Calculated properties

When F vacancy in AgZnAlF6 (space group P-31c) is calculated with r²SCAN with HSE06 band edges, the zero-phonon line for hole capture in charge state -1 is 2.94 eV.

We ran r²SCAN with HSE06 band edges on a substitutional N impurity at the O site in Li$_{4}$Ca(BO$_{3}$)$_{2}$ (space group Pnnm) (Wyckoff position 4g (0.25, 0.86, 0)) and found that its E$_{ZPL}$ (electron capture, initial charge 0) is 3.46 eV, its relaxation energy for electron capture in charge state 0 is 1.33 eV, its average phonon energy for electron capture in charge state 0 is 94 meV, its Huang–Rhys factor (lower bound) for electron capture in the 0 charge state is 14.2, its classical CC-diagram barrier to nonradiative electron trapping by a defect of charge 0 is 0.85 eV and its vertical emission energy for radiative electron capture by the 0 state is 2.13 eV.

We ran r²SCAN with HSE06 band edges on a substitutional Sm impurity at the Ta site in Ta$_{2}$O$_{5}$ (space group Cm) (Wyckoff position 2a (0.48, 0, 0.45)) and found that its E$_{ZPL}$ (electron capture, initial charge +2) is 3.23 eV.

We ran r²SCAN with HSE06 band edges on a substitutional Li impurity at the Mg site in olivine-type MgAl$_{2}$S$_{4}$ and found that its E$_{ZPL}$ (electron capture, initial charge 0) is 3.17 eV, its relaxation energy for electron capture in charge state 0 is 0.72 eV, its average phonon energy for electron capture in charge state 0 is 39 meV, its Huang–Rhys factor (lower bound) for electron capture in the 0 charge state is 18.7, its classical CC-diagram barrier to nonradiative electron trapping by a defect of charge 0 is 2.06 eV and its vertical emission energy for radiative electron capture by the 0 state is 2.44 eV.

When Ba on In's site in Ba2InO3F (space group P4/nmm) is calculated with r²SCAN with HSE06 band edges (remark: further charges may be stable), the E$_{ZPL}$ (electron capture, initial charge 0) is 2.61 eV, the relaxation energy for electron capture in charge state 0 is 0.75 eV, the average phonon energy for electron capture in charge state 0 is 40 meV, the classical CC-diagram barrier to nonradiative electron trapping by a defect of charge 0 is 1.15 eV, the vertical emission energy for radiative electron capture by the 0 state is 1.86 eV and the PL band width W(300 K) for electron capture by the 0 state is 0.51 eV.

We ran r²SCAN with HSE06 band edges on a substitutional Cl impurity at the O site in Sr$_{3}$Sc$_{2}$O$_{6}$ (space group I4/mmm) (4e site (0, 0, 0.3)) (remark: further charges may be stable) and found that its zero-phonon line for hole capture in charge state 0 is 3.14 eV, its lattice reorganization energy λ (h⁺ capture, initial q = 0) is 0.96 eV, its average phonon energy ⟨ħω⟩ for hole trapping at a defect of charge 0 is 59 meV, its S (Huang–Rhys, lower bound) for h⁺ capture at q = 0 is 16.2, its classical activation energy for non-radiative capture of a hole by the defect with charge 0 is 1.25 eV and its emission peak energy for radiative hole capture in charge state 0 is 2.18 eV.

We ran r²SCAN+rVV10 with HSE06 band edges on F on Se's site in CdAlAsSe (space group R3m) and found that its zero-phonon line for hole capture in charge state -1 is 1.03 eV, its lattice reorganization energy λ (h⁺ capture, initial q = -1) is 0.35 eV, its average phonon energy ⟨ħω⟩ for hole trapping at a defect of charge -1 is 21 meV, its S (Huang–Rhys, lower bound) for h⁺ capture at q = -1 is 16.3, its classical activation energy for non-radiative capture of a hole by the defect with charge -1 is 0.34 eV and its emission peak energy for radiative hole capture in charge state -1 is 0.69 eV.

When the Ge vacancy in K$_{4}$GeSe$_{4}$ (space group P-43n) (6c site (0.25, 0.5, 0)) is calculated with r²SCAN+rVV10 with HSE06 band edges (remark: further charges may be stable), the E$_{ZPL}$ (electron capture, initial charge +1) is 1.93 eV, the relaxation energy for electron capture in charge state +1 is 0.68 eV, the average phonon energy for electron capture in charge state +1 is 19 meV, the Huang–Rhys factor (lower bound) for electron capture in the +1 charge state is 36.4, the classical CC-diagram barrier to nonradiative electron trapping by a defect of charge +1 is 0.58 eV and the vertical emission energy for radiative electron capture by the +1 state is 1.25 eV.

When a substitutional Tb impurity at the Sr site in SrMgB$_{2}$O$_{5}$ (space group P2$_{1}$/c) is calculated with r²SCAN with HSE06 band edges, the zero-phonon line for hole capture in charge state -1 is 5.03 eV, the lattice reorganization energy λ (h⁺ capture, initial q = -1) is 2.13 eV, the average phonon energy ⟨ħω⟩ for hole trapping at a defect of charge -1 is 97 meV, the S (Huang–Rhys, lower bound) for h⁺ capture at q = -1 is 21.9, the classical activation energy for non-radiative capture of a hole by the defect with charge -1 is 0.99 eV and the emission peak energy for radiative hole capture in charge state -1 is 2.90 eV.

We ran r²SCAN with HSE06 band edges on a substitutional Li impurity at the Zr site in ZrO$_{2}$ (space group Pca2$_{1}$) (remark: further charges may be stable) and found that its E$_{ZPL}$ (electron capture, initial charge -1) is 3.63 eV.

When the U self-interstitial in UO$_{2}$Cl$_{2}$ (space group Pnma) is calculated with r²SCAN with HSE06 band edges (remark: further charges may be stable), the zero-phonon line for hole capture in charge state +1 is 1.82 eV, the lattice reorganization energy λ (h⁺ capture, initial q = +1) is 0.53 eV, the average phonon energy ⟨ħω⟩ for hole trapping at a defect of charge +1 is 45 meV, the S (Huang–Rhys, lower bound) for h⁺ capture at q = +1 is 11.8 and the emission peak energy for radiative hole capture in charge state +1 is 1.29 eV.

When a substitutional Co impurity at the Mg site in MgZnSe$_{2}$ (space group Pmn2$_{1}$) is calculated with r²SCAN+rVV10 with HSE06 band edges, the zero-phonon line for hole capture in charge state -1 is 2.68 eV, the lattice reorganization energy λ (h⁺ capture, initial q = -1) is 0.25 eV, the average phonon energy ⟨ħω⟩ for hole trapping at a defect of charge -1 is 28 meV, the S (Huang–Rhys, lower bound) for h⁺ capture at q = -1 is 9.0, the classical activation energy for non-radiative capture of a hole by the defect with charge -1 is 5.96 eV and the emission peak energy for radiative hole capture in charge state -1 is 2.44 eV.